Computed values

Task: estimate the SevenNet-l3i5+D3(BJ) (machine-learned potential) result for monoclinic C$_4$H$_3$FeO$_4$P (space group #9).
Answer: unit cell volume 683.3 Å³ and number of formula units Z 4

Task: estimate the PET-OMAD-S (machine-learned potential) result for rhombohedral MgY$_4$Zn$_2$Al (space group #166).
Answer: cell volume (hexagonal axes) 557.1 Å³, number of formula units Z 3 and volume per atom 23.21 Å³